First-principles data

crystal	space group	functional	r2SCAN phonon thermal conductivity in the a direction at room temperature from Boltzmann transport theory [W m⁻¹ K⁻¹]	BTE-calculated b-direction phonon thermal conductivity κph at room temperature in r2SCAN [W m⁻¹ K⁻¹]	c-axis phonon thermal conductivity κph at room temperature (Boltzmann transport equation, r²SCAN meta-GGA) [W m⁻¹ K⁻¹]	phonon mean free path at 50% cumulative lattice thermal conductivity at room temperature (BTE, r2SCAN) [nm]	mean κ_lat at room temperature with no phonon–isotope scattering (r2SCAN phonon BTE) [W m⁻¹ K⁻¹]	four-phonon contribution to the total scattering rate of heat-carrying phonons at room temperature (BTE, r2SCAN) [%]
KY2CuS4	Cmcm	DFT-r2SCAN	4.43	2.40	2.73	34.7	3.20	12.7
ordered Ge0.75Si0.25	P-4m2	DFT-r2SCAN	58.14	58.14	48.33	438.0	64.08	7.0
Al4GeO8	P42/nnm	DFT-r2SCAN	32.80	32.80	30.62	163.8	32.89	1.8
β-germanium disulfide	P21/c	r2SCAN+rVV10	1.57	1.56	0.47	14.9	1.24	22.0
zinc-blende magnesium sulfide	-	DFT-r2SCAN	43.36	43.36	43.36	66.2	46.05	12.0
Al2CS	I-42d	DFT-r2SCAN	62.20	62.20	69.46	129.7	65.80	5.3
SrMg5O6 (strontium magnesium oxide)	C2/m	DFT-r2SCAN	3.67	2.76	4.28	13.8	3.63	13.2